Simulation summary

Compound & Space group & Functional & Result \\
\hline
monoclinic Ta$_2$WNbC$_2$ & Pm & PET-OMat-S (machine-learned potential) & unit cell volume (6 atoms) 82.08 Å³ \\
tetragonal Mo$_8$SiGe$_3$ & P422 & DFT (PBEsol) & unit cell volume 178.1 Å³; number of formula units Z 1 \\
rock-salt VC & - & DFT (PBE) & volume of the conventional unit cell (Z = 4) 72.15 Å³ \\
rhombohedral CoSnO$_3$ & R-3 & rigid-ion Morse (force field) & cell volume (hexagonal axes, 30 atoms) 344.7 Å³ \\
chalcopyrite AgGaTe$_2$ & - & TPSSh & conventional cell volume 494.4 Å³; number of formula units Z 4 \\
ZrNiGe half-Heusler & - & DFT (PBEsol) & cell volume V (Z = 4) 197.2 Å³ \\
CaMgPt2O6 & R3 & DFT (PBEsol) & unit cell volume (hexagonal axes) 336.3 Å³; number of formula units Z 3 \\
hexagonal Na$_2$AgAuSe$_2$ & P-6m2 & PET-OMat-S (machine-learned potential) & volume of the conventional unit cell (Z = 1) 142.0 Å³ \\
orthorhombic BaSrTi$_2$O$_6$ & Amm2 & PET-OMat-S (machine-learned potential) & volume of the conventional unit cell (20 atoms) 258.6 Å³ \\
orthorhombic ZnAl$_2$O$_4$ & Cmcm & HISS & volume of the unit cell (28 atoms) 238.2 Å³ \\
tetragonal WOI$_2$Br & P4$_2$/mnm & hybrid DFT (HSE06) & unit cell volume 640.2 Å³; number of atoms in the cell 20 \\
cubic AuS & F-43m & DFT (PBE) & unit cell volume 183.5 Å³; number of formula units Z 4 \\